Computed values

| compound | space group | theory | isochoric heat capacity (50 K) [J/(mol K)] | isochoric heat capacity (100 K) [J/(mol K)] | isochoric heat capacity (200 K) [J/(mol K)] | isochoric heat capacity (298 K) [J/(mol K)] | isochoric heat capacity (600 K) [J/(mol K)] | isochoric heat capacity (1000 K) [J/(mol K)] | expt. |
|---|---|---|---|---|---|---|---|---|---|
| rhombohedral Hg₃(BO₃)₂ | R3̄c, rhombohedral | r²SCAN+rVV10 | 63 | 104 | 154 | 187 | 238 | 258 | - |
| sanguite (KCuCl₃) | - | DFT (r2SCAN) | 48.0 | 86.0 | 111.5 | 118.5 | 123.0 | 124.0 | - |
| Ba3Cr2S6 | R-3c | DFT (r2SCAN) | 74 | 162 | 234 | 254 | 270 | 273 | - |
| KNa3WO5 | C2/m | DFT (r2SCAN) | 41 | 100 | 168 | 201 | 234 | 244 | - |
| rhombohedral InAsF₆ | R3̄, rhombohedral | DFT (r2SCAN) | 62.4 | 88.8 | 133.6 | 160.0 | 187.2 | 195.2 | - |
| tetragonal BaTe₂ | I4/mcm, tetragonal | r²SCAN+rVV10 | 46.8 | 64.8 | 72.0 | 73.5 | 74.4 | 74.7 | - |
| Rb2TiBr6 | Fm-3m | r²SCAN+rVV10 | 127.8 | 181.8 | 210.6 | 217.8 | 223.2 | 224.1 | - |
| ZnGeF6 | R-3 | DFT (r2SCAN) | 27.2 | 72.8 | 132.0 | 160.8 | 188.0 | 195.2 | - |
| NH4LiBeF4 | Pna21 | DFT (r2SCAN) | 30 | 70 | 124 | 154 | 199 | 228 | - |
| rhombohedral SrLa₂HfO₆ | R3, rhombohedral | DFT (r2SCAN) | 45 | 104 | 177 | 209 | 238 | 245 | - |
| LuAG (Lu₃Al₅O₁₂) | - | DFT (r2SCAN) | 38 | 110 | 256 | 346 | 450 | 480 | heat capacity 350 J/(mol K) (garnet) |
| orthorhombic CsLiHgS₂ | Cmme, orthorhombic | r²SCAN+rVV10 | 53.0 | 79.5 | 106.0 | 115.0 | 122.0 | 124.0 | - |